tetragonal NiRu₂Ti (space group P4/mmm, no. 123); DFT (r2SCAN); unit cell volume (4 atoms): 52.47 Å³; volume per atom: 13.12 Å³
SrH2GeO4 (space group I-42d); SevenNet-l3i5 (machine-learned potential); cell volume (32 atoms): 374.7 Å³
monoclinic Sn₂ZnMgSe₃Te (space group Cm, no. 8); DFT (PBEsol); unit cell volume (16 atoms): 425.0 Å³
cubic AlFeCrW (space group F-43m, no. 216); PET-OMat-S (machine-learned potential); unit cell volume: 208.3 Å³; number of atoms in the cell: 16; volume per atom: 13.02 Å³
Cs3NiO3 (space group Amm2); PBE0; cell volume: 355.0 Å³; number of atoms in the cell: 14; volume per atom: 25.36 Å³
Heusler SnTiCo₂ (space group Fm-3m, no. 225); DFT (PBE); cell volume V: 225.9 Å³; number of atoms in the cell: 16; volume per atom: 14.12 Å³
hexagonal Ir₃Mo (space group P6₃/mmc, no. 194); DFT-LDA; cell volume (8 atoms): 111.8 Å³
orthorhombic Pd₂Fe₂Cr (space group Fmmm, no. 69); rMS-RPBEl (remark: doubtful); cell volume: 268.5 Å³; number of formula units Z: 4; volume per atom: 13.42 Å³
tetragonal CdRb₂GeSe₄ (space group I-4, no. 82); PBEsol+D3; unit cell volume (16 atoms): 492.1 Å³
pyrochlore lanthanum hafnium oxide; rev-vdW-DF2; unit cell volume: 1250 Å³; number of formula units Z: 8
trigonal TiLi₂N₂ (space group P-3m1, no. 164); DFT (r2SCAN); conventional cell volume (Z = 1): 43.88 Å³
FeZnCr4O8 (space group Cm); PBE+U; volume of the unit cell (Z = 4): 615.4 Å³